DFT results

crystal, symmetry, functional, result
Y4N2Br5Cl, "Cm, No. 8", PBEsol, unit cell volume 599.5 Å³; number of atoms in the cell 24
Sr2ZnO3, "Pnma, No. 62", r2SCAN+D3(BJ)-ATM, conventional cell volume (Z = 4) 346.8 Å³